LaGa$_2$ (P6/mmm, #191), (11$\bar{2}$0) in-plane biaxial strain of -2.4% / PBEsol / lattice constant a: 4.232 Å / c: 4.263 Å / D$_{calc}$: 6.867 g/cm^3 / mean nearest-neighbour distance: 2.699 Å / shortest Ga–neighbor distance in the first coordination shell: 2.440 Å / longest center-to-vertex distance in the Ga coordination polyhedron: 2.479 Å; vs expt.: unstrained LaGa2 (AlB2 type, P6/mmm): a = 4.32, c = 4.416 Å
Zr$_5$MoCu$_2$ (I4/mmm, #139), cell parameters taken from Ti$_5$MoCu$_2$ / vdW-DF-C09 / electronic DOS in a window of about ±0.2 eV centered on the Fermi energy: 0.892 states/eV per atom
Rb3Np2PuSe6 (C2/m) / r2SCAN+rVV10 / first-neighbor distance r(Pu–Se): 2.94 Å / first-neighbor distance r(Np–Se): 2.95 Å / first-neighbor distance r(Rb–Se): 3.43 Å
Sr$_3$Au$_3$In$_8$ (Immm, #71) / r2SCAN / lightness (L*): 83 / CIELAB a* (+ red, − green): 0.00 / colour coordinate b*: -3 / chroma C*: 3
Y$_3$N$_2$ (R$\bar{3}$m, #166) / r2SCAN+D4 / modulus of elasticity in shear: 50 GPa / Young's modulus: 128 GPa
Y$_3$IrGa$_3$Si$_2$ (P$\bar{6}$2m, #189) / r2SCAN / interband part of Im ε(ω) at a photon energy of 3 eV: 21 / interband part of Im ε(ω) at a photon energy of 5 eV: 9.5
TaVRhIr (I$\bar{4}$m2, #119) / r2SCAN / magnitude of the V spin magnetic moment with spin-orbit coupling: 1.46 Bohr magnetons
In$_6$Se$_7$ (P2$_1$/m, #11), As$_\text{Se}$ center, Wyckoff position 2e (0.24, 0.25, 0.23), at the chemical potential limit most favorable to the defect / r2SCAN+rVV10 with HSE06 band edges / E$_f$(q = 0, E$_F$ = E$_{VBM}$): 0.59 eV / E$_f$(q = -1, E$_F$ = E$_{VBM}$): 0.59 eV
amorphous Ba-doped TeO$_2$ (10 cation % Ba) / r2SCAN+rVV10 (remark: a learned potential made the glass) / constant-volume specific heat (harmonic approximation, 500 K): 0.413 J/(g K) / constant-volume specific heat (harmonic approximation, 600 K): 0.425 J/(g K)
Cs₃NaPu₂O₉ (P3̄m1) / r2SCAN / E$_f$: -2.3 eV atom⁻¹
barium phosphate (R$\bar{3}$m, #166) / HSE06 / computed lowest direct bandgap: 7.03 eV / computed E$_{gap}$ with SO coupling: 6.98 eV
Mn14FeGa (Cmmm) / r2SCAN / ω$_p$: 3.28 eV / root-mean-square Fermi velocity: 3.04 ×10⁵ m/s / product of resistivity and mean free path: 15.5 ×10⁻¹⁶ Ω m² / smallest intraband plasma frequency: 2.80 eV / maximum plasma frequency: 4.00 eV / ρλ along the most favorable axis: 11.8 ×10⁻¹⁶ Ω m²
CaZr$_2$Ir$_2$ (I4/mmm, #139) / r2SCAN / zirconium 4d occupation number per atom: 3.1 / normalized first moment of the occupied Zr 4d projected density of states about E$_F$: -2.37 eV / iridium 5d occupation number per atom: 8.1 / normalized first moment of the occupied Ir 5d projected density of states about E$_F$: -2.97 eV
PbZr0.5Ti0.5O3/Ba0.5Pb0.5TiO3 on PbZr0.5Ti0.5O3(001) / a dielectric-dependent hybrid + SOC (remark: this method failed a lab check: barrier for electrons) / E$_c$(Ba$_{0.5}$Pb$_{0.5}$TiO$_3$) - E$_c$(PbZr$_{0.5}$Ti$_{0.5}$O$_3$): -0.733 eV
VCl4 (P-1) / HSE06 / computed bandgap: 2.1 eV
film of Bi$_2$S$_3$(100) on SrBr$_2$(001) / r2SCAN+rVV10 with HSE06 band edges / E$_v$(Bi$_2$S$_3$) - E$_v$(SrBr$_2$): 0.78 eV
HfZr$_2$N$_4$ (Cmcm, #63) / r2SCAN / electric field gradient (EFG) V$_{zz}$ at hafnium nuclei: 39.7 ×10²¹ V/m² / asymmetry parameter of the electric field gradient at Hf: 0.78 / magnitude of the Hf quadrupole coupling constant: 3232 MHz / highest ν$_{NQR}$(Hf): 648 MHz / electric field gradient (EFG) V$_{zz}$ at zirconium nuclei: 3.49 ×10²¹ V/m² / asymmetry parameter of the electric field gradient at Zr: 0.25
ZrMn$_2$ (P6$_3$/mmc, #194) / r2SCAN (remark: without LO-TO splitting) / highest Γ-point phonon frequency: 309 cm^-1
Ag$_2$CrBr$_6$ (R$\bar{3}$, #148), 2D sheet, layer count 2 / r2SCAN / electronic DOS in a window of about ±0.2 eV centered on the Fermi energy: 0.737 states/eV per atom / spin polarization around the Fermi energy: 64.38 % / maximum local spin moment: 3.043 Bohr magnetons
Ti$_3$NbFe (C2/m, #12), external pressure of 4 GPa / PBEsol / electronic DOS in a window of about ±0.2 eV centered on the Fermi energy: 1.001 states/eV per atom
NaHgPO$_4$ (Cmcm, #63) / r2SCAN / B/G ratio: 2.14 / longitudinal wave velocity: 4.58 km s⁻¹ / shear wave velocity: 2.46 km s⁻¹ / v$_m$: 2.75 km s⁻¹ / θ$_D$: 350 K / κ$_{ph}$,min: 0.97 W m⁻¹ K⁻¹
rock-salt platinum carbide / r2SCAN / volume: 11 Å³/atom
Zr2Pd2Sn (P4/mbm) / r2SCAN / tin 5p occupation number per atom: 3.0 / normalized first moment of the occupied Sn 5p projected density of states about E$_F$: -3.25 eV
W$_2$Co$_3$Rh$_3$ (P$\bar{6}$m2, #187) / r2SCAN / tungsten 5d occupation number per atom: 4.9 / normalized first moment of the occupied W 5d projected density of states about E$_F$: -3.34 eV / cobalt 3d occupation number per atom: 7.7 / normalized first moment of the occupied Co 3d projected density of states about E$_F$: -2.30 eV / rhodium 4d occupation number per atom: 8.2 / normalized first moment of the occupied Rh 4d projected density of states about E$_F$: -3.54 eV